Simulation summary

At the PBEsol level, MgZn3 (P6_3/mmc) shows a volume of the conventional unit cell of 123.6 Å³ and a number of formula units Z of 2.

At the r2SCAN+U level, Co3PaO6 (P-1) shows a volume of the unit cell of 153.7 Å³ and a number of formula units Z of 1.

According to vdW-DF-C09, MgSiN2 (P3m1) has a volume of the conventional unit cell of 44.23 Å³ and a number of atoms in the cell of 4.

According to PBE, Pd has a unit cell volume of 61.21 Å³, a number of atoms in the cell of 4 and a volume per atom of 15.30 Å³.